Computed values

r2SCAN meta-GGA gives AuGaZr (#216) a volume of the conventional unit cell of 245.8 Å³ and a number of atoms in the cell of 12.

r2SCAN meta-GGA gives C2Ta2W (#62) a unit cell volume (20 atoms) of 246.0 Å³ and a volume per atom of 12.30 Å³.

DFT (PBEsol) gives Se5TiW (#107) a unit-cell volume of 519.8 Å³ and a number of formula units Z of 2.

r2SCANh gives Li2MgS2 (#164) a unit-cell volume of 80.05 Å³ and a number of formula units Z of 1.

DFT (PBEsol) gives GePd2Si (#123) a cell volume V (4 atoms) of 59.01 Å³ and a volume per atom of 14.75 Å³.

CHGNet 0.3.0 (machine-learned potential) predicts that CdO4SiZn (#26) has a unit cell volume of 144.3 Å³ and a number of formula units Z of 2.

r2SCAN+rVV10 predicts that CsMnI3 (cesium manganese iodide) (#221) has a unit cell volume of 191.6 Å³, a number of atoms in the cell of 5 and a volume per atom of 38.31 Å³.

SevenNet-l3i5 (machine-learned potential) predicts that Hf8Os3RuTi4 (#139) has a unit-cell volume (Z = 2) of 588.2 Å³ and a volume per atom of 18.38 Å³.

r2SCAN+U predicts that SrAgCrF6 (P21/c) has a unit-cell volume (Z = 4) of 505.1 Å³.

HSE12s predicts that Cu4Sb2Sr (#166) has a unit cell volume (hexagonal axes, Z = 3) of 421.3 Å³.

r2SCAN meta-GGA predicts that RhPt (R-3m) has a unit cell volume (hexagonal axes) of 87.36 Å³ and a number of atoms in the cell of 6.

DFT (PBEsol) gives MoN2Zr (#187) a unit cell volume (4 atoms) of 50.18 Å³ and a volume per atom of 12.54 Å³.

PET-MAD-S 1.6 (machine-learned potential) gives H6KRb2Sc (#225) a cell volume V of 739.2 Å³, a number of atoms in the cell of 40 and a volume per atom of 18.48 Å³.

r2SCAN meta-GGA predicts that K2O4ScY (#166) has a volume of the unit cell (hexagonal axes, Z = 3) of 356.2 Å³.

r2SCAN+rVV10 gives Mn7Rh8Sb (Pm-3m) a unit-cell volume of 226.9 Å³, a number of formula units Z of 1 and a volume per atom of 14.18 Å³.

HSE06 hybrid DFT gives Cd3MgS2Te2 (R3m) a unit cell volume (hexagonal axes) of 711.5 Å³ and a number of formula units Z of 3.

HSE06+D3 gives CdCuGaS3 (#8) a cell volume V of 241.6 Å³, a number of atoms in the cell of 12 and a volume per atom of 20.13 Å³.

r2SCAN meta-GGA gives MnB4 (manganese tetraboride) (#71) a volume of the conventional unit cell (Z = 2) of 72.80 Å³.

r2SCAN meta-GGA gives Ni2Sc2Si (#15) a unit cell volume of 304.3 Å³, a number of formula units Z of 4 and a volume per atom of 15.22 Å³.

r2SCAN meta-GGA predicts that NiAs-type titanium monosulfide has a cell volume V (Z = 2) of 59.30 Å³.

DFT-LDA gives HfPd2Te6 (#148) a cell volume V (hexagonal axes) of 680.8 Å³, a number of formula units Z of 3 and a volume per atom of 25.21 Å³.

HSE06 hybrid DFT predicts that Sr5GeAs2 (Pnma) has a unit cell volume (32 atoms) of 1103 Å³.

DFT (PBE) predicts that AlInN2 (#160) has a unit cell volume (hexagonal axes, 12 atoms) of 158.9 Å³.

MACE-MPA-0 (machine-learned potential) predicts that Ag3KSe2 (#12) has a cell volume (Z = 4) of 603.3 Å³.

r2SCAN meta-GGA gives TiRhBe4 (Cmmm) a unit-cell volume (Z = 2) of 126.7 Å³.

MS0 predicts that Ag2S2Sr (#164) has a unit-cell volume (Z = 1) of 112.1 Å³ and a volume per atom of 22.42 Å³.

PET-MAD-S 1.6 (machine-learned potential) predicts that ClIS (#148) has a unit-cell volume (hexagonal axes, Z = 18) of 2011 Å³.

HSE06 hybrid DFT predicts that As2Mg4S (#122) has a volume of the conventional unit cell (28 atoms) of 525.8 Å³.

RPBE predicts that S2SnZn (#115) has a volume of the unit cell of 109.8 Å³, a number of formula units Z of 1 and a volume per atom of 27.46 Å³.

r2SCAN meta-GGA predicts that BaCa3Se4 (#187) has a unit cell volume of 457.1 Å³, a number of atoms in the cell of 16 and a volume per atom of 28.57 Å³.

HSE06 hybrid DFT gives CeCoIn5 (P4/mmm) a volume of the unit cell of 167.4 Å³ and a number of atoms in the cell of 7.

DFT (PBEsol) gives Al5PtTiW (#25) a conventional cell volume (Z = 1) of 120.0 Å³ and a volume per atom of 15.00 Å³.